First-principles data

At the DFT (PBEsol) level, ordered Zr$_{1.75}$Ti$_{0.25}$N (Imm2, No. 44) shows a volume of the unit cell of 366.5 Å³ and a number of atoms in the cell of 24.